Simulation summary

Zr2Au4Ag3 (C2/m) by r2SCAN meta-GGA -> mean first-shell distance at the Ag site 3.062 Å